First-principles data

1. cubic Laves phase LuAl2 (Fd-3m): PBEsol λ 0.378, mean free path of electrons at 300 K 6.726 nm
2. purple plague (AuAl2) (Fm-3m): r²SCAN λ 0.345, mean free path of electrons at 300 K 18.62 nm
3. CrB-type calcium monosilicide (Cmcm), at 4 GPa: PBEsol λ 0.243, mean free path of electrons at 300 K 9.000 nm
4. B2 cobalt aluminide: PBEsol λ 0.063, mean free path of electrons at 300 K 63.95 nm
5. fcc elemental silver: PBEsol (remark: doubtful) λ 0.121 [observed: electron–phonon coupling constant 0.1 (empirical, from tunnelling, Tc and specific heat)]
6. C15 ZrZn2 (Fd-3m), -2% uniaxial strain along [001]: PBEsol (remark: doubtful: the k-mesh, or the interpolation on it, may be too coarse) λ 0.723
7. B2 MgY (Pm-3m): r²SCAN λ 0.387, mean free path of electrons at 300 K 4.061 nm
8. B2 CoGa: r²SCAN λ 0.113, mean free path of electrons at 300 K 36.31 nm
9. fluorite-type lutetium dihydride (Fm-3m): r²SCAN λ 0.333, mean free path of electrons at 300 K 10.07 nm
10. Ni2GeSi (Pmm2): r²SCAN λ 0.228, mean free path of electrons at 300 K 13.57 nm
11. WNbMo2 (Fm-3m), on the lattice of TaNbMo2: PBEsol (remark: doubtful) λ 0.271
12. epsilon-zirconium dihydride (I4/mmm), -3.6% uniaxial strain along [100]: PBEsol (remark: doubtful) λ 0.306, mean free path of electrons at 300 K 9.146 nm
13. B2 MgAu (Pm-3m): r²SCAN λ 0.394, mean free path of electrons at 300 K 15.95 nm
14. LaRuSi3 (I4mm): PBEsol (remark: doubtful: the k-mesh, or the interpolation on it, may be too coarse) λ 0.432
15. NaCl-type scandium arsenide: r²SCAN λ 0.099, mean free path of electrons at 300 K 31.23 nm
16. B2 LiAg: PBEsol λ 0.394, mean free path of electrons at 300 K 14.31 nm
17. niobium phosphide (Cmcm): PBEsol λ 0.574, mean free path of electrons at 300 K 4.830 nm
18. CaF2-type nickel disilicide, at 5 GPa: PBEsol λ 0.261, mean free path of electrons at 300 K 13.98 nm
19. Pt3Zn (Pm-3m), on the lattice of Pt3Sn: PBEsol λ 0.737, mean free path of electrons at 300 K 3.443 nm